First-principles data

Calculations on monoclinic Sn2GaCa2 [C2/m] with r2SCAN meta-GGA yield a colour CIELAB (L*) of 77, a colour CIELAB (a*) of 3, a colour CIELAB (b*) of -7 and a colour CIELAB (C*) of 7.
Calculations on the (001) surface of Sr3Ga4O9 [P-1] (ending in GaO over O) with r2SCAN meta-GGA yield an outer atoms move out from slab middle (O) of -0.03 Å and an outer atoms move out from slab middle (Ga) of -0.31 Å.
With r2SCAN meta-GGA, we obtain for KNd(SO4)2 [P-1] (at 300 K) a lattice thermal conductivity within one 100 nm grain (a) of 0.93 W/(m K), a lattice thermal conductivity within one 100 nm grain (b) of 0.95 W/(m K) and a lattice thermal conductivity within one 100 nm grain (c) of 0.77 W/(m K).
With r2SCAN+U, we obtain for pseudobrookite cobalt dititanate a density of 4.24 g/cm³ and an energy above competing phases of -5 meV/atom.
Calculations on rhombohedral ZrBi2PbO6 [R3] with HSE06 hybrid DFT yield a calculated band gap of 3.37 eV.
Calculations on CrMoIr8 [P4/m] with r2SCAN meta-GGA yield a density of states within about 0.2 eV of the Fermi level of 0.780 states/eV per atom, a spin polarisation near the Fermi level of 10.10 % and a largest spin moment on one atom of 2.568 μB.
With r2SCAN meta-GGA, we obtain for monoclinic InPd2Mg8 [C2/m] a states at the Fermi level per eV per atom of its element (Pd 4d) of 0.085, a states at the Fermi level per eV per atom of its element (In 5s) of 0.044 and a states at the Fermi level per eV per atom of its element (In 5p) of 0.50.
With r2SCAN+rVV10, we obtain for orthorhombic SnHfTe4 [Cmc21] an energy above hull of 22 meV/atom, a cohesive energy of 3.93 eV/atom, a density of 7.05 g/cm³ and a formation energy with spin-orbit coupling of -0.560 eV/atom.
Calculations on Sn3O [R32] with MACE-MPA-0 (machine-learned potential) (remark: doubtful: it relaxed to a cell whose proportions differ from the given one's by over 8%) yield a volume of 24.0 Å³ per atom.
With HSE06+D3(BJ), we obtain for PN2Br5 [P1] a lowest optical phonon at the zone centre (negative if imaginary) of 19.55 cm⁻¹.
With r2SCAN with HSE06 band edges, we obtain for Sc5Si3 in contact with ZnSe(110) (remark: this method failed its lab check) an electron barrier of 0.41 eV and a hole barrier of 1.88 eV.
With DFT (PBEsol), we obtain for GaAs [Cmc21] a calculated band gap of 0.43 eV. Experimentally, GaAs (phase not stated) has a band gap of 1.4 eV (n+ layer, rounded value).
Calculations on orthorhombic Co2PtFe3 [Cmmm] with EAM (force field) yield a lowest optical phonon at the zone centre (negative if imaginary) of 122.8 cm⁻¹.
Calculations on Li2CaSnBr6 [R3] with r2SCAN+rVV10 shifted to the HSE06 gap yield a refractive index at 589 nm (across c) of 2.09 and a refractive index at 589 nm (along c) of 2.05.
Calculations on the (001) tetragonal CoDyC surface [P42/mmc] (terminated by Dy over CoC) with r2SCAN meta-GGA yield a work function of 3.31 eV.
Calculations on orthorhombic lead antimonate [Ima2] with r2SCAN meta-GGA yield a bulk over shear modulus of 1.74, a longitudinal sound speed of 5.23 km/s, a transverse sound speed of 2.98 km/s, a mean sound speed of 3.32 km/s, a Debye temperature of 409 K and a minimum lattice thermal conductivity of 1.1 W/(m K).
Calculations on trigonal PbNaRbCl6 [P312] with r2SCAN+rVV10 yield an energy above hull of 54 meV/atom, a cohesive energy of 2.94 eV/atom, a density of 3.05 g/cm³ and a formation energy with spin-orbit coupling of -1.482 eV/atom.
With HSE06 hybrid DFT, we obtain for the (100) cubic barium zirconate surface (terminated by ZrO2 over BaO, from the bulk band edges) a surface ionization energy of 6.23 eV.
With r2SCAN+rVV10, we obtain for melt-quenched amorphous As–S (43 at.% As and 57 at.% S) (remark: a learned potential made the glass; this method failed its lab check; its conductivities tend to be low) a Allen-Feldman thermal conductivity at 300 K of 0.187 W/(m K) and a thermal diffusivity at 300 K of 0.134 mm²/s.
Calculations on melt-quenched amorphous TiAlHfOx (Ti:Al:Hf = 48:40:12) with r2SCAN+rVV10 (remark: a learned potential made the glass; this method failed its lab check; its conductivities tend to be low) yield a Allen-Feldman thermal conductivity (100 K) of 0.474 W/(m K), a Allen-Feldman thermal conductivity (150 K) of 0.722 W/(m K), a Allen-Feldman thermal conductivity (200 K) of 0.911 W/(m K), a Allen-Feldman thermal conductivity (250 K) of 1.05 W/(m K), a Allen-Feldman thermal conductivity (400 K) of 1.28 W/(m K) and a Allen-Feldman thermal conductivity (500 K) of 1.36 W/(m K).
With r2SCAN+rVV10 with HSE06 band edges, we obtain for a face-centered cubic Au(111)/tetragonal KN3(100) stack, lattice match 2 (remark: this method failed a lab check: a barrier's change between two metals on one substrate) an electron barrier of 3.22 eV and a hole barrier of 2.30 eV.
With HSE06 hybrid DFT, we obtain for NaAgGa2Te4 [I-4] a lowest optical phonon at the zone centre (negative if imaginary) of 29.22 cm⁻¹.
With r2SCAN meta-GGA, we obtain for monoclinic RhCu3F9 [Cc] an elastic constant (C46) of -0.6 GPa.
Calculations on orthorhombic Cd3Tb2Ba4S10 [Cmc21] with r2SCAN+rVV10 yield a shear modulus of 24.9 GPa, a Young's modulus of 64.4 GPa, a Poisson ratio of 0.30, a density of 5.11 g/cm³, a hydrostatic bulk modulus of 52.0 GPa and a universal anisotropy index of 0.38.
Calculations on orthorhombic Cu4Sc3Ge2Si2 [Immm] with r2SCAN meta-GGA yield an electrons per atom (filled shells, Sc 3d) of 1.9, a band centre from the Fermi level (filled shells, Sc 3d) of -2.24 eV, an electrons per atom (filled shells, Cu 3d) of 9.7, a band centre from the Fermi level (filled shells, Cu 3d) of -3.69 eV, an electrons per atom (filled shells, Ge 4s) of 1.5 and a band centre from the Fermi level (filled shells, Ge 4s) of -9.32 eV.
Calculations on the point defect C_{As} in tetragonal Sr4SbAsO [I4mm] with DD-RSH-CAM yield a transition level above valence band (+2/+1) of 0.37 eV, a transition level below conduction band (+2/+1) of 1.58 eV, a transition level above valence band (+1/0) of 0.86 eV, a transition level below conduction band (+1/0) of 1.09 eV, a transition level above valence band (0/-1) of 1.26 eV and a transition level below conduction band (0/-1) of 0.69 eV.
Calculations on monoclinic ZnIrBa3 [P21/m] with r2SCAN+rVV10 yield a states at the Fermi level of 0.70 per eV per atom.
With r2SCAN meta-GGA, we obtain for BaGeTeO6 [P312] (remark: signs depend on the cell's orientation) a Pockels coefficient (r22) of 0.77 pm/V and a Pockels coefficient (r41) of 0.20 pm/V.
With r2SCAN meta-GGA, we obtain for rhombohedral Cr8Co3NiS16 [R3m] a nearest neighbours (Ni–S) of 2.26 Å, a nearest neighbours (Co–S) of 2.28 Å and a nearest neighbours (Cr–S) of 2.39 Å.
Calculations on monoclinic Ni2PtCo3 [P2/m] with HSE06 hybrid DFT (remark: doubtful: the cell isn't fully relaxed) yield a magnetic moment of 1.41 μB per atom.
Calculations on Ba2CuGa2 [C2/m] with r2SCAN meta-GGA yield a volume of 28.1 Å³ per atom.
With r2SCAN+rVV10, we obtain for triclinic C24H44N2O4 [P-1] an energy above hull of 87 meV/atom, a cohesive energy of 4.43 eV/atom and a density of 1.20 g/cm³.